DFT results

Q: What does r²SCAN+rVV10 give for La$_{6}$AgTe$_{5}$ (space group C2/m)?
A: The energy above hull is 13 meV/atom, the cohesive energy is 4.98 eV/atom, the states at Fermi level is 0.59 per eV per atom, the unenhanced Sommerfeld coefficient is 16.6 mJ/(mol K²), the density is 6.56 g/cm³ and the formation energy with spin-orbit coupling is -1.558 eV/atom.

Q: What does r²SCAN+rVV10 give for Sr2Pd3Sb3 (space group Immm)?
A: The energy above hull is 7 meV/atom, the cohesive energy is 4.09 eV/atom, the states at Fermi level is 0.28 per eV per atom, the unenhanced Sommerfeld coefficient is 5.28 mJ/(mol K²), the density is 7.25 g/cm³ and the formation energy with spin-orbit coupling is -0.881 eV/atom.

Q: What does r²SCAN give for ScCoIn (space group Pnma)?
A: The energy above hull is 111 meV/atom, the cohesive energy is 3.98 eV/atom, the states at Fermi level is 0.36 per eV per atom, the unenhanced Sommerfeld coefficient is 2.52 mJ/(mol K²) and the density is 6.63 g/cm³.

Task: estimate the r²SCAN result for BaMgAl$_{2}$Si (space group Imm2).
Answer: energy above hull 48 meV/atom, cohesive energy 3.41 eV/atom, states at Fermi level 0.23 per eV per atom, unenhanced Sommerfeld coefficient 2.75 mJ/(mol K²) and density 3.42 g/cm³

Task: estimate the r²SCAN result for Mg4IrCu3 (space group P4/mmm).
Answer: energy above hull 75 meV/atom, cohesive energy 3.36 eV/atom, states at Fermi level 0.37 per eV per atom, unenhanced Sommerfeld coefficient 6.96 mJ/(mol K²), density 6.63 g/cm³ and formation energy with spin-orbit coupling -0.146 eV/atom

Task: estimate the r²SCAN result for ZrCuSi$_{2}$ (space group I4/mmm).
Answer: energy above hull 89 meV/atom, cohesive energy 5.20 eV/atom, states at Fermi level 0.29 per eV per atom, unenhanced Sommerfeld coefficient 2.76 mJ/(mol K²) and density 5.65 g/cm³

Task: estimate the r²SCAN result for PdAu2Zn6 (space group Immm).
Answer: energy above hull 72 meV/atom, cohesive energy 2.41 eV/atom, states at Fermi level 0.30 per eV per atom, unenhanced Sommerfeld coefficient 6.30 mJ/(mol K²), density 10.17 g/cm³ and formation energy with spin-orbit coupling -0.220 eV/atom

Experiment gives KCu4S3 (P4/mmm) a density of 4.565 g/cm³ (tetragonal, X-ray density).
Task: estimate the r²SCAN result for KCu4S3 (space group P4/mmm).
Answer: energy above hull 3 meV/atom, cohesive energy 3.68 eV/atom, states at Fermi level 0.42 per eV per atom, unenhanced Sommerfeld coefficient 7.92 mJ/(mol K²) and density 4.68 g/cm³

Q: What does r²SCAN give for Y$_{3}$Mn$_{4}$Ge$_{4}$ (space group Immm)?
A: The energy above hull is 0.0 meV/atom, the cohesive energy is 4.37 eV/atom, the states at Fermi level is 0.55 per eV per atom, the unenhanced Sommerfeld coefficient is 14.4 mJ/(mol K²) and the density is 6.19 g/cm³.

Task: estimate the r²SCAN+rVV10 result for Ag$_{2}$BiGeS$_{4}$ (space group Pmn2$_{1}$).
Answer: energy above hull 119 meV/atom, cohesive energy 3.36 eV/atom, states at Fermi level 0.17 per eV per atom, unenhanced Sommerfeld coefficient 3.12 mJ/(mol K²), density 5.60 g/cm³ and formation energy with spin-orbit coupling -0.206 eV/atom

Task: estimate the r²SCAN result for CrRhP (space group Pnma).
Answer: energy above hull 0.0 meV/atom, cohesive energy 4.79 eV/atom, states at Fermi level 0.13 per eV per atom, unenhanced Sommerfeld coefficient 0.93 mJ/(mol K²) and density 7.65 g/cm³

Q: What does r²SCAN give for Mg$_{6}$Pd$_{5}$Sn (space group Immm)?
A: The energy above hull is 32 meV/atom, the cohesive energy is 3.44 eV/atom, the states at Fermi level is 0.32 per eV per atom, the unenhanced Sommerfeld coefficient is 9.1 mJ/(mol K²), the density is 6.60 g/cm³ and the formation energy with spin-orbit coupling is -0.603 eV/atom.

Q: What does r²SCAN give for Ca5InAl2 (space group I4/mcm)?
A: The energy above hull is 25 meV/atom, the cohesive energy is 2.82 eV/atom, the states at Fermi level is 0.56 per eV per atom, the unenhanced Sommerfeld coefficient is 10.56 mJ/(mol K²) and the density is 2.42 g/cm³.

Task: estimate the r²SCAN result for Ag$_{6}$In$_{2}$Sn (space group P$\bar{1}$).
Answer: energy above hull 42 meV/atom, cohesive energy 2.81 eV/atom, states at Fermi level 0.25 per eV per atom, unenhanced Sommerfeld coefficient 5.40 mJ/(mol K²), density 9.58 g/cm³ and formation energy with spin-orbit coupling -0.006 eV/atom

Task: estimate the r²SCAN result for TiRhPtSn (space group I$\bar{4}$m2).
Answer: energy above hull 108 meV/atom, cohesive energy 5.49 eV/atom, states at Fermi level 0.28 per eV per atom, unenhanced Sommerfeld coefficient 2.60 mJ/(mol K²), density 12.04 g/cm³ and formation energy with spin-orbit coupling -0.712 eV/atom

Q: What does r²SCAN give for YScFe$_{4}$ (space group F$\bar{4}$3m)?
A: The energy above hull is 44 meV/atom, the cohesive energy is 4.51 eV/atom, the states at Fermi level is 1.05 per eV per atom, the unenhanced Sommerfeld coefficient is 14.76 mJ/(mol K²) and the density is 6.33 g/cm³.

Task: estimate the r²SCAN result for Rh4PtZn2Sn (space group P4/mmm).
Answer: energy above hull 103 meV/atom, cohesive energy 4.54 eV/atom, states at Fermi level 0.47 per eV per atom, unenhanced Sommerfeld coefficient 8.80 mJ/(mol K²), density 12.21 g/cm³ and formation energy with spin-orbit coupling -0.334 eV/atom

Q: What does r²SCAN give for Ca$_{5}$Au$_{12}$Al$_{2}$ (space group C2/m)?
A: The energy above hull is 78 meV/atom, the cohesive energy is 3.73 eV/atom, the states at Fermi level is 0.35 per eV per atom, the unenhanced Sommerfeld coefficient is 15.8 mJ/(mol K²), the density is 10.97 g/cm³ and the formation energy with spin-orbit coupling is -0.647 eV/atom.

Task: estimate the r²SCAN result for LaMgAgGa (space group F$\bar{4}$3m).
Answer: energy above hull 64 meV/atom, cohesive energy 3.25 eV/atom, states at Fermi level 0.41 per eV per atom, unenhanced Sommerfeld coefficient 3.84 mJ/(mol K²) and density 6.15 g/cm³

Q: What does r²SCAN give for La$_{2}$YGa (space group Cmcm)?
A: The energy above hull is 77 meV/atom, the cohesive energy is 4.03 eV/atom, the states at Fermi level is 0.93 per eV per atom, the unenhanced Sommerfeld coefficient is 8.76 mJ/(mol K²) and the density is 5.63 g/cm³.

Task: estimate the r²SCAN result for SrCu$_{2}$Ga$_{2}$ (space group P4/nmm).
Answer: energy above hull 51 meV/atom, cohesive energy 3.36 eV/atom, states at Fermi level 0.47 per eV per atom, unenhanced Sommerfeld coefficient 5.50 mJ/(mol K²) and density 6.27 g/cm³

Task: estimate the r²SCAN result for Y$_{6}$SnS$_{5}$ (space group C2/m).
Answer: energy above hull 41 meV/atom, cohesive energy 5.57 eV/atom, states at Fermi level 0.36 per eV per atom, unenhanced Sommerfeld coefficient 10.1 mJ/(mol K²), density 4.96 g/cm³ and formation energy with spin-orbit coupling -2.010 eV/atom

Task: estimate the r²SCAN result for La2Ag2Ga3 (space group C2/m).
Answer: energy above hull 132 meV/atom, cohesive energy 3.64 eV/atom, states at Fermi level 0.57 per eV per atom, unenhanced Sommerfeld coefficient 9.45 mJ/(mol K²) and density 7.46 g/cm³

Task: estimate the r²SCAN result for ErAgGe (space group P$\bar{6}$2m).
Answer: energy above hull 0.0 meV/atom, states at Fermi level 0.10 per eV per atom, unenhanced Sommerfeld coefficient 0.69 mJ/(mol K²) and density 9.60 g/cm³

Task: estimate the r²SCAN result for Sc$_{2}$TiAlC (space group P4/mmm).
Answer: energy above hull 37 meV/atom, cohesive energy 5.44 eV/atom, states at Fermi level 0.45 per eV per atom, unenhanced Sommerfeld coefficient 5.35 mJ/(mol K²) and density 3.48 g/cm³

Q: What does r²SCAN give for LiGd3S4 (space group Pm-3m)?
A: The energy above hull is 0.0 meV/atom, the cohesive energy is 5.38 eV/atom, the states at Fermi level is 0.28 per eV per atom, the unenhanced Sommerfeld coefficient is 5.20 mJ/(mol K²) and the density is 5.89 g/cm³.

Q: What does r²SCAN give for ScMg3In4 (space group I4/mmm)?
A: The energy above hull is 34 meV/atom, the cohesive energy is 2.60 eV/atom, the states at Fermi level is 0.42 per eV per atom, the unenhanced Sommerfeld coefficient is 8.00 mJ/(mol K²) and the density is 5.38 g/cm³.

Q: What does r²SCAN give for CaRu$_{2}$Zn$_{2}$B (space group P4/mmm)?
A: The energy above hull is 26 meV/atom, the cohesive energy is 4.24 eV/atom, the states at Fermi level is 0.63 per eV per atom, the unenhanced Sommerfeld coefficient is 9.00 mJ/(mol K²) and the density is 6.73 g/cm³.

Q: What does r²SCAN give for La2Ge3 (space group P-1)?
A: The energy above hull is 14 meV/atom, the cohesive energy is 4.76 eV/atom, the states at Fermi level is 0.43 per eV per atom, the unenhanced Sommerfeld coefficient is 5.10 mJ/(mol K²) and the density is 6.53 g/cm³.

Task: estimate the r²SCAN result for Sc$_{8}$InGa$_{2}$ (space group Immm).
Answer: energy above hull 82 meV/atom, cohesive energy 4.02 eV/atom, states at Fermi level 0.58 per eV per atom, unenhanced Sommerfeld coefficient 15.1 mJ/(mol K²) and density 4.18 g/cm³

Q: What does r²SCAN give for La$_{4}$NiGa$_{3}$ (space group Pmm2)?
A: The energy above hull is 40 meV/atom, the cohesive energy is 4.17 eV/atom, the states at Fermi level is 0.87 per eV per atom, the unenhanced Sommerfeld coefficient is 16.40 mJ/(mol K²) and the density is 6.46 g/cm³.

Q: What does r²SCAN give for Sc3MgO (space group Cmcm)?
A: The energy above hull is 58 meV/atom, the cohesive energy is 4.59 eV/atom, the states at Fermi level is 0.65 per eV per atom, the unenhanced Sommerfeld coefficient is 7.65 mJ/(mol K²) and the density is 3.16 g/cm³.